{"formula": "AlTe", "sg": "Fm-3m", "case": "+0.75% uniaxial strain along [001]", "xc": "MS-PBEl", "density of states within about 0.2 eV of the Fermi level [states/eV per atom]": 0.430, "mean Fermi velocity [10⁵ m/s]": 10.15, "energy relative to the unstrained cell [meV/atom]": 0.363, "uniaxial stress, positive in tension [GPa]": 0.690}
{"formula": "HZO", "sg": "Pc", "case": "substitutional Al on the Hf site neighboring substitutional Sc on the Hf site, alloy in an ordered configuration", "xc": "PBE0", "remark": "the host may rearrange around Al_Hf–Sc_Hf(+1); the host may rearrange around Al_Hf–Sc_Hf(0)", "transition level above valence band (+1/0) [eV]": 1.01}
{"formula": "Be2PbGeSb4", "sg": "I-4", "case": "temperature: 300, mass of: Pb, mass: 118.7", "xc": "Boltzmann equation in r2SCAN, with Pb's mass set to 118.7", "remark": "without scattering by electrons; metallic, and in good metals electrons carry most of the heat; the lattice part leaves out scattering by electrons, so may be too high", "mean lattice thermal conductivity at 300 K by the Boltzmann equation in r2SCAN, with one element's mass changed [W/(m K)]": 16.88, "lattice thermal conductivity in its best direction at 300 K by the Boltzmann equation in r2SCAN, with one element's mass changed [W/(m K)]": 18.02, "lattice thermal conductivity in its worst direction at 300 K by the Boltzmann equation in r2SCAN, with one element's mass changed [W/(m K)]": 14.60, "ratio of the best direction's lattice thermal conductivity to the worst's at 300 K by the Boltzmann equation in r2SCAN, with one element's mass changed": 1.23, "mean lattice thermal conductivity with one isotope of each element at 300 K by the Boltzmann equation in r2SCAN, with one element's mass changed [W/(m K)]": 17.13, "lattice thermal conductivity along a at 300 K by the Boltzmann equation in r2SCAN, with one element's mass changed [W/(m K)]": 18.02}
{"formula": "Ti2Pd3In", "sg": "P-3m1", "xc": "DFT (r2SCAN)", "mean Bader basin volume (Ti) [Å³]": 10.2, "mean Bader basin volume (Pd) [Å³]": 20.0, "mean Bader basin volume (In) [Å³]": 17.3}
{"formula": "Ru4Co2NiAl7", "sg": "C2/m", "xc": "DFT (r2SCAN)", "density of states within about 0.4 eV of the Fermi level [states/eV per atom]": 0.364}
{"formula": "ErMgSn", "sg": "I4/mmm", "xc": "DFT (r2SCAN)", "field gradient Vzz (Mg) [×10²¹ V/m²]": 0.47, "field gradient's asymmetry (Mg)": 0.15, "quadrupole coupling size (Mg) [MHz]": 2.28, "highest NQR line (Mg) [MHz]": 0.682, "field gradient Vzz (Sn) [×10²¹ V/m²]": 6.49, "field gradient's asymmetry (Sn)": 0.00}
{"formula": "KLi6RhO6", "sg": "R-3m", "xc": "DFT (r2SCAN)", "unscreened plasma energy of free electrons [eV]": 0.91, "least unscreened plasma energy over polarisations [eV]": 0.75, "lowest plasmon [eV]": 0.67, "width of clear window above plasmon [eV]": 0.65, "sunlight absorbed by an opaque piece [%]": 82, "daylight through a 10 nm film [%]": 73}
{"formula": "HfCu2", "sg": "I4/mmm", "case": "(110) surface, 11.5 Å film", "xc": "DFT (PBEsol)", "surface energy [J/m2]": 1.70}
{"formula": "ZnAl2SnO6", "sg": "R3", "case": "neutral antisite Zn on the Al sublattice (site 2 of 2), 40-site supercell, all Δμ = 0 relative to the elemental phases", "xc": "DFT (PBEsol)", "formation energy [eV]": 5.94}
{"formula": "Na3LiCrSbO6", "sg": "C2", "xc": "r2SCAN+U shifted to the HSE06 gap", "refractive index at 589 nm (perpendicular to the ab plane)": 1.78, "refractive index at 589 nm (at 5° from b)": 1.87, "refractive index at 589 nm (at 5° from a)": 1.88}
{"formula": "Nb3Se2", "sg": "I4/mmm", "xc": "DFT (r2SCAN)", "phonon energy below which half of the resistivity at 77 K lies [meV]": 16}
{"formula": "C6H12CuN4OS2", "sg": "Cc", "xc": "r2SCAN+rVV10", "electron density of states mass [m_e]": 16, "effective density of conduction states at 300 K [per cm³]": 1.7e+21, "distance to the next conduction band of its spin [eV]": 0.00, "distance to the conduction bottom of the other spin [eV]": 2.71, "hole mass [m_e]": 26, "hole density of states mass [m_e]": 9.6}